Computed values

Calculations on orthorhombic La₄FeSb₂Se₁₀ in Pbcm, #57 with r2SCAN+rVV10 yield a binding energy per atom relative to free atoms of 4.72 eV atom⁻¹.

With DFT-r2SCAN, we obtain for orthorhombic LaPt in Cmcm, #63 a binding energy per atom relative to free atoms of 6.08 eV atom⁻¹.

With DFT-r2SCAN, we obtain for TlTaS3 in Pnma a binding energy per atom relative to free atoms of 4.74 eV atom⁻¹.